First-principles data

formula  symmetry  method  unit cell volume (Z = 4) [Å³]
BaEr2CuO5  Pnma  r²SCANh  476.3